| compound | space group | method | ΔE (vs. Aea2 phase) [meV per atom] |
|---|---|---|---|
| SO2 | Fm-3m | r²SCAN+D3(BJ) | 1688 |